At the a fit to the RPA's screening (on r2SCAN's bands) level, magnesium selenide (I4/mcm) shows an inverse screening length of 1.11 Å⁻¹.